DFT results

compound & symmetry & case & theory & remark & surface energy [J/m2] \\
\hline
Nb$_2$LaRb$_2$O$_7$Cl(001) surface & P4/mmm, No. 123 & - & r2SCAN & may be polar & 1.20 \\
Fe3Ge2 & P-6m2 & (11-23) surface & r2SCAN & - & 1.36 \\
Ti10CoAs5 & I422 & (211) surface & r2SCAN & - & 1.86 \\
MoW$_2$TaP$_4$(11$\bar{2}$0) surface & P$\bar{6}$m2, No. 187 & 4.8 Å film & optB88-vdW & doubtful: it includes the strain energy of another functional's geometry & 2.34 \\
Pt$_4$Ge(0001) surface & P3m1, No. 156 & - & r2SCAN+rVV10 & - & 1.14 \\
IrRhSb(100) surface & Pnma, No. 62 & - & r2SCAN & - & 1.02 \\
LaMnN2 & Pmmn & (101) surface, ending in La over MnN & r2SCAN & The ionisation energy lies outside the usual range, so it may be wrong & 1.21 \\
Al$_6$MoZr(111) surface & P4/mmm, No. 123 & - & r2SCAN & - & 1.63 \\
CdCa$_2$Se$_3$(22$\bar{1}$) surface & Cc, No. 9 & - & r2SCAN+rVV10 & - & 0.58 \\
Zr2GaC & R3m & (11-20) surface, 9.9 Å film & HISS & doubtful: it includes the strain energy of another functional's geometry & 2.10 \\
TaAsO5 & P4/n & (100) surface, 13.3 Å film & HSE06 & - & 1.18 \\
Cu$_2$Pt$_3$Fe(010) surface & Cmmm, No. 65 & 11.7 Å film & HSE06 & doubtful: it includes the strain energy of another functional's geometry & 1.97 \\